1. LaYAsSb [R3m], neutral Sb interstitial, 28-atom cell, from the pure elements: PBEsol formation energy 2.32 eV
2. Rb2Ni2C6O15 [R-3c], neutral O vacancy, O-rich: r2SCAN+U formation energy 3.04 eV
3. Ta3Ba2NaO9 [P-3m1, trigonal], neutral B_i, 30-atom supercell, elemental reference states: PBEsol formation energy 4.00 eV
4. Fe2YGdO6 [Pmc21, orthorhombic], neutral Vac_Y, Y-rich limit: r2SCAN formation energy 10.40 eV
5. ordered Ge0.9375Si0.0625 [P1, triclinic], neutral Vac_Ge (site 11 of 15), Ge-rich limit, 32-atom supercell: r2SCAN+rVV10 (remark: doubtful) formation energy 2.60 eV
6. TiHf2Pb3O9 [P3m1, trigonal], neutral Ti_Pb (site 1 of 3), 30-atom supercell, elemental reference states: rSCAN (remark: doubtful: it includes the strain energy of another functional's geometry) formation energy -0.35 eV
7. Zr2Hf3C2N3 [Cm, monoclinic], neutral Vac_Zr (next to 3 C and 3 N), 30-atom supercell, elemental reference states: HSE06 (remark: doubtful: it includes the strain energy of another functional's geometry) formation energy 5.35 eV
8. ordered PdIn0.75Al0.25 [R3, rhombohedral], neutral Pd_Al, 32-atom supercell, elemental reference states: r2SCAN+rVV10 (remark: doubtful) formation energy 1.51 eV
9. Si2Te, neutral Si_Te in a sheet, Si-rich limit, 24-atom supercell: PBEsol formation energy 1.23 eV
10. SrLaAgS2Te [Cmcm], neutral S interstitial, 36-atom cell, from the pure elements: PBEsol formation energy 0.25 eV
11. Co9WTa2 [P4/mmm, tetragonal], neutral Vac_Ta, 48-atom supercell, elemental reference states: PBEsol formation energy 4.58 eV
12. SnGe4Si [P1], neutral Sn-on-Ge antisite (site 3 of 8), 24-atom cell, from the pure elements: HSE06 (remark: doubtful: it includes the strain energy of another functional's geometry) formation energy 0.15 eV
13. La2O2Te [I4/mmm], neutral Te vacancy, Te-rich: r2SCAN formation energy 4.29 eV
14. Al2Te5 [C2/m, monoclinic], neutral Vac_Te, 4i site at (0.41, 0, 0.12), Te-rich conditions: r2SCAN+rVV10 formation energy 1.25 eV
15. Fe2AlGe [Fm-3m], neutral Fe vacancy, Fe-rich: r2SCAN formation energy -0.17 eV
16. AgAuZrMg [F-43m, cubic], neutral Vac_Zr, 32-atom supercell, elemental reference states: MACE-MPA-0 (machine-learned potential) formation energy 1.33 eV
17. ordered WSe0.5Te1.5 [P-6m2, hexagonal], neutral Vac_Se, 48-atom supercell, elemental reference states: HSE06 (remark: doubtful: it includes the strain energy of another functional's geometry) formation energy 4.01 eV
18. TiHf2GeO8 [P2, monoclinic], neutral Ti_i, 36-atom supercell, elemental reference states: r2SCAN formation energy 0.64 eV
19. ordered InTe0.5Se0.5 [P3m1, trigonal], neutral Vac_Se (site 2 of 2), 32-atom supercell, elemental reference states: LDA (remark: doubtful: it includes the strain energy of another functional's geometry) formation energy 2.82 eV
20. TlSe-type In0.5Ga0.5Te [I4/mcm, tetragonal], neutral Vac_Te, Te-rich limit: r2SCAN+rVV10 (remark: Another defect let the crystal relax to a form that is 18 meV per atom lower, so the crystal is unstable at 0 K, and these numbers are for the undistorted form) formation energy 2.13 eV
21. Al3Fe4B2 [P4/mmm, tetragonal], neutral Vac_B, B-rich limit: r2SCAN formation energy 1.89 eV
22. ordered Zr0.5Ti0.5Pd7 [P4/mmm, tetragonal], neutral Vac_Pd (site 5 of 5), 32-atom supercell, elemental reference states: r2SCAN+SOC (remark: doubtful: it includes the strain energy of another functional's geometry) formation energy 1.60 eV
23. Pb5Mg3S7Se [Cm, monoclinic], neutral Vac_S (site 4 of 7), 48-atom supercell, elemental reference states: r2SCAN+SOC (remark: doubtful: it includes the strain energy of another functional's geometry) formation energy 3.27 eV
24. ordered Mg0.5Cd0.5Se0.75Te0.25 [R3m, rhombohedral], neutral Vac_Cd (next to 4 Se), 32-atom supercell, elemental reference states: r2SCAN formation energy 3.68 eV
25. Pd5Te [C2/m, monoclinic], neutral Vac_Pd, 4i site at (0.33, 0, 0.85), Pd-rich conditions: r2SCAN formation energy 0.71 eV
26. LuKO2 [R-3m, rhombohedral], neutral Lu_K, 28-atom supercell, elemental reference states: HSE06 (remark: doubtful: it includes the strain energy of another functional's geometry) formation energy 2.65 eV
27. AlHgCsF6 [P312, trigonal], neutral H_i, 27-atom supercell, elemental reference states: HSE06 (remark: doubtful: it includes the strain energy of another functional's geometry) formation energy 0.47 eV
28. NbLa3O7 [Cmcm, orthorhombic], neutral Vac_Nb, Nb-rich limit: r2SCAN formation energy 15.24 eV
29. MoHfSb4 [Cm, monoclinic], neutral Vac_Sb (next to 1 Hf, 2 Mo and 3 Sb), 48-atom supercell, elemental reference states: optB88-vdW (remark: doubtful: it includes the strain energy of another functional's geometry) formation energy 1.43 eV
30. MoNi14Ga [P4/mmm], neutral Ni vacancy (site 1 of 5), 32-atom cell, from the pure elements: r2SCAN formation energy 1.31 eV
31. Ga3AlAs2Sb2 [Cmm2], neutral Al-on-As antisite, 32-atom cell, from the pure elements: PBEsol formation energy 2.08 eV
32. Ca2Pt2GaSn3 [Cm], neutral Ga-on-Pt antisite (next to 3 Ca, 2 Ga and 4 Sn), 32-atom cell, from the pure elements: AM05 (remark: doubtful: it includes the strain energy of another functional's geometry) formation energy 1.57 eV